DFT results

Fe$_{3}$Pd$_{13}$ in #229 was studied in r2SCAN, where its modulus of elasticity in shear equals 65 GPa and its Young's modulus equals 175 GPa. Mo$_{4}$Fe$_{3}$ in #191 was studied in r2SCAN, where its bare conduction-electron plasma energy E$_{p}$ equals 3.38 eV, its first (lowest) plasmon energy equals 10.22 eV, its −ε$_{1}$/ε$_{2}$ at 633 nm equals 0.24, its solar energy absorption of an opaque layer equals 31 %, its VLT (10 nm film) equals 13 % and its spectral extent of optical hyperbolicity equals 0.00 eV. Within SevenNet-0+D3(BJ) (machine-learned potential), YSeCl in F-43m is found to have a formation energy of -2.10 eV atom⁻¹. FeCo$_{6}$Ge in #187 was studied in r2SCAN, where its closest Co–Co contact distance equals 2.49 Å, its d$_{NN}$(Co–Ge) equals 2.50 Å and its d$_{NN}$(Fe–Co) equals 2.50 Å.